Q: What does r²SCAN give for TiMnLi2Se4 (P2/m, monoclinic)?
A: The total magnetic moment is 5.00 μB/formula unit.

Q: What does r²SCAN give for TaAl3Sr3Si2O14 (P321, trigonal)?
A: The magnetic moment per formula unit is 0.00 μB.

Q: What does r²SCAN give for LiMg2AlSe4 (Pc)?
A: The magnetic moment is 0.00 μB per formula unit.

Task: estimate the r2SCAN+rVV10 result for CrMgCs2Cl6 (C2/m, monoclinic).
Answer: net magnetic moment 0.00 μB per formula unit

Task: estimate the DD-r2SCANH result for rhombohedral erbium oxyfluoride (remark: other calculations of this phase find no net moment).
Answer: magnetic moment per formula unit 3.0 μB

Q: What does r2SCAN+U+rVV10 give for CoLi2O3 (C2/m, monoclinic)?
A: The net moment per formula unit is 0.00 μB.

Task: estimate the PBEsol+SOC result for WCo (R-3m).
Answer: net moment per formula unit 0.61 μB

Q: What does PBEsol give for Cu5Co3 (Pmm2, orthorhombic) (remark: another spin order may be lower)?
A: The net moment is 4.72 μB per formula unit.

Task: estimate the r²SCAN result for AlPt4Mn3 (P4/mmm, tetragonal).
Answer: magnetic moment 4.5 μB per formula unit

Q: What does TPSS give for CuCo2Hf (P4/mmm, tetragonal)?
A: The magnetic moment is 0.78 μB/formula unit.

Task: estimate the LDA result for Co8Ru (I4/mmm, tetragonal) (remark: another spin order may be lower).
Answer: total spin moment 10.73 μB/formula unit

Task: estimate the LDA result for Ni5Ge (Cmmm, orthorhombic).
Answer: total spin moment 0.00 μB per formula unit

Task: estimate the HSE06 result for YPb2SbO6 (C2/c, monoclinic).
Answer: net moment 0.00 μB per formula unit

Q: What does r2SCAN+rVV10 give for Hg8Cd7VTe8S8 (P1) (remark: the magnetic order is undecided)?
A: The total magnetic moment per formula unit is 2.98 μB.

Task: estimate the PBEsol result for MnRhNiPb (F-43m) (remark: another spin order may be lower).
Answer: magnetic moment 4.27 μB/formula unit

Q: What does LDA give for cubic spinel Rh2CuO4?
A: The magnetic moment is 0.41 μB/formula unit.

Task: estimate the r²SCAN result for SnSbTe (P-3m1, trigonal).
Answer: magnetic moment 0.00 μB per formula unit

Task: estimate the r²SCAN result for LiInSn2P4 (I-4).
Answer: total spin moment per formula unit 0.00 μB

Task: estimate the rSCAN result for MoAl2 (Fm-3m, cubic) (remark: doubtful; another spin order may be lower).
Answer: magnetic moment per formula unit 1.82 μB

Q: What does LDA give for antiperovskite GaCo3N?
A: The magnetic moment is 1.93 μB/formula unit.

Q: What does r2SCAN+rVV10 give for K2Be2O3 (I213)?
A: The magnetic moment is 0.00 μB per formula unit.

Task: estimate the r²SCAN result for Pb2BaO3 (R-3m, rhombohedral).
Answer: net magnetic moment 0.00 μB per formula unit

Task: estimate the PBE result for Gd2CaNa2O5 (Cmcm, orthorhombic).
Answer: magnetic moment 0.00 μB/formula unit

Q: What does r2SCAN+rVV10 give for FeMg3O4 (Pm-3m, cubic) (remark: not the ground state)?
A: The total magnetic moment is 0.00 μB/formula unit.